Computed values

r²SCAN+rVV10 gives C₁₄H₂₆CdN₂O₁₂ [No. 2] an average Bader volume of N of 13.8 Å^3, an average Bader volume of H of 3.5 Å^3, an average Bader volume of Cd of 14.7 Å^3, an average Bader volume of C of 9.3 Å^3 and an average Bader volume of O of 18.1 Å^3.
r2SCAN predicts that LiMgPtGe [No. 216] has an average Bader volume of Li of 3.3 Å^3, an average Bader volume of Mg of 5.7 Å^3, an average Bader volume of Pt of 29.7 Å^3 and an average Bader volume of Ge of 20.8 Å^3.
r2SCAN gives Ni₃Pd₄Cu₂ [No. 12] an average Bader volume of Ni of 11.1 Å^3, an average Bader volume of Pd of 15.2 Å^3 and an average Bader volume of Cu of 11.3 Å^3.
r2SCAN predicts that Sc₂Ni₃PtGa₂ [No. 156] has an average Bader volume of Sc of 10.5 Å^3, an average Bader volume of Ni of 15.2 Å^3, an average Bader volume of Pt of 23.3 Å^3 and an average Bader volume of Ga of 15.0 Å^3.
r2SCAN gives ordered Hf₀.₃₇₅Zr₀.₅Ti₀.₁₂₅ [No. 25] an average Bader volume of Hf of 26.5 Å^3, an average Bader volume of Zr of 19.8 Å^3 and an average Bader volume of Ti of 19.6 Å^3.
r²SCAN+rVV10 predicts that CsSbH₂Cl₈ [No. 2] has an average Bader volume of Cs of 36.6 Å^3, an average Bader volume of Sb of 12.2 Å^3, an average Bader volume of H of 3.9 Å^3 and an average Bader volume of Cl of 31.1 Å^3.
r²SCAN+rVV10 gives SrY₂Se₄ [No. 63] an average Bader volume of Sr of 19.6 Å^3, an average Bader volume of Y of 15.1 Å^3 and an average Bader volume of Se of 35.9 Å^3.
r2SCAN gives RaCa₂(CO₃)₂F₂ [No. 63] an average Bader volume of Ra of 27.7 Å^3, an average Bader volume of Ca of 11.6 Å^3, an average Bader volume of C of 2.9 Å^3, an average Bader volume of O of 14.8 Å^3 and an average Bader volume of F of 15.7 Å^3.
r²SCAN+rVV10 predicts that Tl₃Au₂Br₇ [No. 139] has an average Bader volume of Tl of 33.0 Å^3, an average Bader volume of Au of 19.0 Å^3 and an average Bader volume of Br of 32.8 Å^3.
r2SCAN predicts that SmAuAs₂ [No. 64] has an average Bader volume of Sm of 18.0 Å^3, an average Bader volume of Au of 19.7 Å^3 and an average Bader volume of As of 23.5 Å^3.
r²SCAN+rVV10 gives cadmium bromide [No. 186] an average Bader volume of Cd of 16.8 Å^3 and an average Bader volume of Br of 34.5 Å^3.
r²SCAN+rVV10 gives Nd2Te5 [Cmcm] an average Bader volume of Nd of 20.5 Å^3 and an average Bader volume of Te of 35.3 Å^3.
r²SCAN+rVV10 gives C₉H₇FN₂O [No. 19] an average Bader volume of C of 9.7 Å^3, an average Bader volume of H of 5.0 Å^3, an average Bader volume of O of 16.7 Å^3, an average Bader volume of N of 12.8 Å^3 and an average Bader volume of F of 16.9 Å^3.
r2SCAN gives LaRu₄B₄ [No. 86] an average Bader volume of La of 19.6 Å^3, an average Bader volume of Ru of 15.1 Å^3 and an average Bader volume of B of 8.5 Å^3.
r²SCAN+U+rVV10 predicts that C4H6MnO6 [P212121] has an average Bader volume of Mn of 10.3 Å^3, an average Bader volume of H of 4.0 Å^3, an average Bader volume of C of 6.2 Å^3 and an average Bader volume of O of 15.8 Å^3.
r2SCAN gives TaWIr2 [Pmmm] an average Bader volume of Ta of 12.4 Å^3, an average Bader volume of W of 13.6 Å^3 and an average Bader volume of Ir of 17.7 Å^3.
r2SCAN predicts that Sr₆MgCu₂ [No. 71] has an average Bader volume of Sr of 30.8 Å^3, an average Bader volume of Mg of 67.0 Å^3 and an average Bader volume of Cu of 44.9 Å^3.
r²SCAN+rVV10 predicts that C14H34CuN4O18S2 [P-1] has an average Bader volume of N of 13.7 Å^3, an average Bader volume of H of 3.1 Å^3, an average Bader volume of Cu of 9.2 Å^3, an average Bader volume of C of 9.9 Å^3, an average Bader volume of O of 17.4 Å^3 and an average Bader volume of S of 3.6 Å^3.
r2SCAN gives Hf₂Zr₂O [No. 123] an average Bader volume of Hf of 22.5 Å^3, an average Bader volume of Zr of 18.6 Å^3 and an average Bader volume of O of 10.2 Å^3.
r²SCAN+rVV10 predicts that Sr₄NTe₂ [No. 139] has an average Bader volume of Sr of 21.0 Å^3, an average Bader volume of N of 20.0 Å^3 and an average Bader volume of Te of 55.9 Å^3.
r2SCAN gives Sr₂Au₃Ga₄Sn [No. 115] an average Bader volume of Sr of 19.2 Å^3, an average Bader volume of Au of 27.9 Å^3, an average Bader volume of Ga of 18.1 Å^3 and an average Bader volume of Sn of 25.5 Å^3.
r2SCAN predicts that SrMgPdSi₂ [No. 119] has an average Bader volume of Sr of 18.0 Å^3, an average Bader volume of Mg of 6.1 Å^3, an average Bader volume of Pd of 24.5 Å^3 and an average Bader volume of Si of 25.1 Å^3.
r2SCAN gives BaMoTeO₅F₂ [No. 14] an average Bader volume of Ba of 24.2 Å^3, an average Bader volume of Mo of 8.8 Å^3, an average Bader volume of Te of 17.2 Å^3, an average Bader volume of O of 14.9 Å^3 and an average Bader volume of F of 14.2 Å^3.
r²SCAN+rVV10 predicts that Sr₄SbTe₂Br [No. 139] has an average Bader volume of Sr of 21.0 Å^3, an average Bader volume of Sb of 57.4 Å^3, an average Bader volume of Te of 53.6 Å^3 and an average Bader volume of Br of 42.3 Å^3.